Task: estimate the r2SCAN result for tetragonal Li2SrBi2 (P4/nmm).
Answer: unit cell volume (10 atoms) 270.5 Å³

Task: estimate the LDA result for UAsTe (I4/mmm).
Answer: unit-cell volume 276.4 Å³ and number of atoms in the cell 12

Task: estimate the r2SCAN+rVV10 result for hexagonal Mo2Se3S (P-6m2).
Answer: unit cell volume 263.4 Å³, number of formula units Z 2 and volume per atom 21.95 Å³

Task: estimate the rev-vdW-DF2 result for trigonal HfSnS4 (P3m1).
Answer: cell volume 136.2 Å³ and number of formula units Z 1

Task: estimate the PET-OMAD-S (machine-learned potential) result for trigonal Rb2LiRhBr6 (P-3m1).
Answer: unit cell volume (Z = 1) 295.3 Å³ and volume per atom 29.53 Å³

Task: estimate the MACE-MPA-0 (machine-learned potential) result for Ti6GaBSb (P-6).
Answer: cell volume V (Z = 1) 144.6 Å³

Q: What does r2SCAN give for Gd9Ti6NbO28 (P1)?
A: The unit-cell volume (Z = 1) is 550.0 Å³.

Task: estimate the r2SCAN result for NbMo (Cmmm).
Answer: unit cell volume (Z = 2) 66.68 Å³ and volume per atom 16.67 Å³

Task: estimate the PET-OMat-S (machine-learned potential) result for orthorhombic TiV3O8 (Cmmm).
Answer: cell volume (Z = 2) 249.5 Å³

Q: What does r2SCAN give for trigonal Ba3SrNb2O9 (P-3m1)?
A: The volume of the conventional unit cell (15 atoms) is 235.1 Å³ and the volume per atom is 15.67 Å³.

Q: What does PBEsol give for tetragonal Ag2ZnPbO4 (I-4)?
A: The volume of the conventional unit cell (16 atoms) is 244.1 Å³.

Q: What does PBEsol give for hexagonal Hf2Fe3Si (P6_3/mmc)?
A: The unit cell volume (Z = 2) is 163.1 Å³.